Al$_{3}$CoNi$_{2}$ (P4/mmm, no. 123) | PBEsol+DMFT | coefficient of the T-linear term in the electronic heat capacity 6.720 mJ/(mol K²)
HfMoPtS$_{6}$ (P3m1, no. 156) | PBEsol+DMFT | coefficient of the T-linear term in the electronic heat capacity 6.174 mJ/(mol K²)
CoCu (R$\bar{3}$m, no. 166), (10$\bar{1}$1) facet, 4.3 Å thin film | PBEsol+DMFT | coefficient of the T-linear term in the electronic heat capacity 37.12 mJ/(mol K²)
Co$_{3}$MoRu$_{4}$ (Cmm2, no. 35), at 3 GPa | PBEsol+DMFT | coefficient of the T-linear term in the electronic heat capacity 35.592 mJ/(mol K²)
Al$_{3}$CuRu (I4mm, no. 107) | PBEsol+DMFT | coefficient of the T-linear term in the electronic heat capacity 3.115 mJ/(mol K²)
MnP-type vanadium monosulfide (VS), -2.4% (010) biaxial strain, out-of-plane dimension fixed | PBEsol+DMFT | coefficient of the T-linear term in the electronic heat capacity 6.214 mJ/(mol K²)
Ir$_{4}$Sc$_{3}$Ti (P4/mmm, no. 123) | PBEsol+DMFT | coefficient of the T-linear term in the electronic heat capacity 8.088 mJ/(mol K²)
C11b niobium disilicide (NbSi2) | PBEsol+DMFT | coefficient of the T-linear term in the electronic heat capacity 2.253 mJ/(mol K²); vs observed: NbSi2 (P6222): Sommerfeld coefficient = 3.45 mJ/(mol K²) (low-temperature specific heat)
NbNiRu$_{2}$ (P4/mmm, no. 123) | PBEsol+DMFT | coefficient of the T-linear term in the electronic heat capacity 10.076 mJ/(mol K²)
YNi4Sb2 (P42/mnm), (001) surface, 10.0 Å film | PBEsol+DMFT | coefficient of the T-linear term in the electronic heat capacity 30.079 mJ/(mol K²)
TaPd5 (Cmmm), +2.4% biaxial strain in the (010) plane | PBEsol+DMFT | coefficient of the T-linear term in the electronic heat capacity 6.864 mJ/(mol K²)
Co$_{2}$Ti$_{3}$ (P4/mmm, no. 123), (110) facet, 4.2 Å thin film | PBEsol+DMFT | coefficient of the T-linear term in the electronic heat capacity 17.870 mJ/(mol K²)